DFT results

ScGaAl$_2$N$_4$ [P2/m, monoclinic]
functional: PET-OMAD-S (machine-learned potential)
volume of the unit cell: 74.51 Å³
number of formula units Z: 1

Nb$_3$S$_5$Se [P3m1, trigonal]
functional: HSE06+D3(BJ)
volume of the unit cell: 165.2 Å³
number of formula units Z: 1

RhNiAl$_2$ [P4/mmm, tetragonal]
functional: MACE-MPA-0 (machine-learned potential)
volume of the unit cell (4 atoms): 51.21 Å³

La$_2$Ru$_2$Zn [Immm, orthorhombic]
functional: r²SCAN-L
volume of the unit cell (Z = 2): 217.4 Å³

titanium disulfide [P$\bar{3}$m1, trigonal]
functional: PBE+D3(BJ)
volume of the unit cell: 53.79 Å³
number of formula units Z: 1

nickel [Pm$\bar{3}$n, cubic]
functional: MEAM (force field)
volume of the unit cell: 90.15 Å³
number of atoms in the cell: 8

SnSi$_4$ [C2/m, monoclinic]
functional: PBEsol
volume of the unit cell: 450.2 Å³
number of formula units Z: 4

Fe2B7 [Pbam]
functional: r2SCAN
volume of the unit cell: 514.8 Å³
number of formula units Z: 8
volume per atom: 7.150 Å³

Sc$_4$Sn$_3$ [I$\bar{4}$3d, cubic]
functional: PBEsol
volume of the unit cell (Z = 4): 646.8 Å³

Ba2ScTaO6 [Fm-3m]
functional: LDA
volume of the unit cell (40 atoms): 538.2 Å³

NbMnZn [P$\bar{6}$2m, hexagonal]
functional: r2SCAN
volume of the unit cell (Z = 3): 139.0 Å³

MgCdHg$_4$Se$_2$Te$_4$ [C2, monoclinic]
functional: MACE-MPA-0+D3(BJ) (machine-learned potential)
remark: doubtful: it relaxed to a cell whose proportions differ from the given one's by over 8%
volume of the unit cell (Z = 2): 693.3 Å³

Sc$_5$SeS$_4$ [R$\bar{3}$m, rhombohedral]
functional: HSE06
volume of the unit cell (hexagonal axes): 538.7 Å³
number of atoms in the cell: 30

Y$_3$In [P4/mmm, tetragonal]
functional: LDA
volume of the unit cell (Z = 1): 109.7 Å³
volume per atom: 27.43 Å³

InGe3N3 [P21/m]
functional: r2SCAN
volume of the unit cell (56 atoms): 877.0 Å³

Sc4Mg3Al [P4/mmm]
functional: r2SCAN
volume of the unit cell (Z = 1): 177.4 Å³

RbAgO$_2$ [Cmcm, orthorhombic]
functional: optPBE-vdW
volume of the unit cell (Z = 4): 345.8 Å³

Ni$_2$ZrGa [R$\bar{3}$m, rhombohedral]
functional: r2SCAN
volume of the unit cell (hexagonal axes, 12 atoms): 168.0 Å³

aluminum oxyfluoride [Pmn2$_1$, orthorhombic]
functional: r²SCANh
volume of the unit cell (Z = 2): 55.62 Å³

In2Al6Sb5As3 [P3m1]
functional: PET-OMAD-S (machine-learned potential)
volume of the unit cell: 447.9 Å³
number of formula units Z: 1

Hf$_2$SnPbO$_8$ [C2, monoclinic]
functional: PBEsol
volume of the unit cell (24 atoms): 278.4 Å³

RbReO$_2$F$_4$ [P$\bar{4}$2$_1$m, tetragonal]
functional: r²SCAN+rVV10
volume of the unit cell (16 atoms): 307.5 Å³

pyrite-type lead dioxide
functional: r2SCAN
volume of the unit cell (12 atoms): 155.5 Å³
volume per atom: 12.96 Å³

NbSSe [P6$_3$mc, hexagonal]
functional: PBE+D3(BJ)
volume of the unit cell: 116.4 Å³
number of atoms in the cell: 6